Computed values

Task: estimate the r²SCAN result for La2RhSn4 (Amm2).
Answer: volume of the conventional unit cell (Z = 2) 379.3 Å³ and volume per atom 27.09 Å³

Task: estimate the r2SCAN+rVV10 result for LiSmSe2 (R-3m).
Answer: volume of the conventional unit cell (hexagonal axes, 12 atoms) 286.4 Å³

Q: What does PET-OMat-S (machine-learned potential) give for Ag3Pb3AuBi (Pmm2)?
A: The volume of the conventional unit cell is 204.7 Å³ and the number of atoms in the cell is 8.

Task: estimate the r2SCAN+rVV10 result for SiP (silicon phosphide) (R3m).
Answer: volume of the conventional unit cell (hexagonal axes) 246.7 Å³ and number of formula units Z 6

Q: What does r2SCAN+SOC give for Pb2Ge3C (Cm)?
A: The volume of the conventional unit cell (12 atoms) is 286.6 Å³ and the volume per atom is 23.88 Å³.

Q: What does r²SCAN give for SrSbF7 (P-1)?
A: The volume of the conventional unit cell is 268.2 Å³, the number of atoms in the cell is 18 and the volume per atom is 14.90 Å³.

Task: estimate the PBEsol result for PbCaZr2O6 (P4/mmm).
Answer: volume of the conventional unit cell (10 atoms) 139.6 Å³

Task: estimate the HSE06 result for Mg3HgZn4S8 (P3m1).
Answer: volume of the conventional unit cell 347.1 Å³, number of formula units Z 1 and volume per atom 21.69 Å³

Task: estimate the r2SCAN+D4 result for PCl13 (I-4).
Answer: volume of the conventional unit cell 846.7 Å³, number of atoms in the cell 28 and volume per atom 30.24 Å³

Task: estimate the r²SCAN result for La2ZnMnO6 (R-3).
Answer: volume of the conventional unit cell (hexagonal axes) 353.4 Å³, number of formula units Z 3 and volume per atom 11.78 Å³

Task: estimate the r²SCAN result for LaScSi3 (Cmcm).
Answer: volume of the conventional unit cell 404.8 Å³, number of atoms in the cell 20 and volume per atom 20.24 Å³

Q: What does PBEsol give for La10Sn6ICl (P-31m)?
A: The volume of the conventional unit cell is 548.4 Å³, the number of formula units Z is 1 and the volume per atom is 30.47 Å³.

Q: What does r²SCAN give for Ba2SrPt2 (R-3)?
A: The volume of the conventional unit cell (hexagonal axes) is 1473 Å³, the number of atoms in the cell is 45 and the volume per atom is 32.73 Å³.

Q: What does MS-B86bl give for MgZn3O4 (Pmmm)?
A: The volume of the conventional unit cell is 80.11 Å³, the number of formula units Z is 1 and the volume per atom is 10.01 Å³.

Q: What does r²SCAN give for TiNbAlC (P-6m2)?
A: The volume of the conventional unit cell is 113.2 Å³ and the number of formula units Z is 2.

Q: What does PBE give for YInSc2AlGaN6 (C2)?
A: The volume of the conventional unit cell (Z = 2) is 279.2 Å³.

Task: estimate the PBEsol result for In3Ga2B2N7 (R3m).
Answer: volume of the conventional unit cell (hexagonal axes, 42 atoms) 482.5 Å³

Task: estimate the r2SCAN+U result for RbLiFe2O4 (P6_322).
Answer: volume of the conventional unit cell 253.4 Å³ and number of formula units Z 2

Task: estimate the HSE06 result for Y6MoO12 (R-3).
Answer: volume of the conventional unit cell (hexagonal axes, Z = 3) 762.7 Å³

Q: What does HSE06+D3 give for HfSeH2 (R-3m)?
A: The volume of the conventional unit cell (hexagonal axes, 24 atoms) is 303.4 Å³.

Task: estimate the r²SCAN result for Mo2GeB2 (Cmcm).
Answer: volume of the conventional unit cell (20 atoms) 241.2 Å³

Q: What does r2SCAN+rVV10 give for C10H10BiBr5N2 (P-1)?
A: The volume of the conventional unit cell (Z = 2) is 828.2 Å³.

Task: estimate the HSE06 result for BaCaSr2Au8 (C2/m).
Answer: volume of the conventional unit cell 622.4 Å³ and number of formula units Z 2

Task: estimate the r2SCAN+rVV10 result for LaAgTe2 (P-421m).
Answer: volume of the conventional unit cell (8 atoms) 265.5 Å³